Computed values

crystal & space group & case & theory & E$_{vac}$ − E$_{VBM}$ [eV] \\
\hline
Cs2Bi2MnS5 & Pnma & (100) surface, ending in Cs over Cs and S, from the bulk band edges & r2SCAN+rVV10 & 2.5 \\